formula  space group  functional  bipolar splitting energy [eV]
CoFe₃Al₂O₈  No. 20  r2SCAN+U  1.44
Na₂CuCoF₆  No. 14  r²SCAN  0.13